Calculated properties

Cs2NiO2 [No. 139]
functional: r²SCAN+U+rVV10
volume of the conventional unit cell: 254.8 Å³
number of formula units Z: 2
volume per atom: 25.48 Å³

MoAu [No. 221]
functional: EAM (force field)
volume of the unit cell: 33.27 Å³
number of formula units Z: 1

BaZn2Bi2 [No. 164]
functional: r2SCAN
unit-cell volume: 155.8 Å³
number of atoms in the cell: 5

alpha-tantalum
functional: SCAN
cell volume V (2 atoms): 35.24 Å³

Zr8O2N3 [No. 12]
functional: r2SCAN
unit cell volume: 385.6 Å³
number of formula units Z: 2

Ba2SnOF6 [No. 9]
functional: r2SCAN
unit cell volume (40 atoms): 640.0 Å³

Cs2Pb2STe2 [No. 12]
functional: PBEsol
unit cell volume (14 atoms): 595.8 Å³

zincblende gallium phosphide
functional: LDA
unit cell volume: 157.2 Å³
number of formula units Z: 4
volume per atom: 19.65 Å³

Sr2Sb5As [No. 8]
functional: r²SCAN+D3(BJ)
volume of the conventional unit cell: 512.0 Å³
number of formula units Z: 2

NiRh3Al8 [No. 221]
functional: r2SCAN
unit cell volume: 193.5 Å³
number of atoms in the cell: 12

ZrRhSb [No. 62]
functional: r2SCAN
unit cell volume (12 atoms): 229.3 Å³

K2PdBi2 [Cmcm]
functional: PBE
conventional cell volume: 712.4 Å³
number of atoms in the cell: 20
volume per atom: 35.62 Å³

Ti3InO6 [No. 146]
functional: SevenNet-0 (machine-learned potential)
volume of the unit cell (hexagonal axes): 345.0 Å³
number of formula units Z: 3

Al4ZrSiO10 [Amm2]
functional: r²SCAN+D3(BJ)
conventional cell volume: 322.8 Å³
number of formula units Z: 2
volume per atom: 10.09 Å³

chalcopyrite lithium indium diselenide
functional: r2SCAN
conventional cell volume (Z = 4): 421.2 Å³
volume per atom: 26.33 Å³

L12 Pt3Ga
functional: r2SCAN
unit-cell volume (Z = 1): 59.81 Å³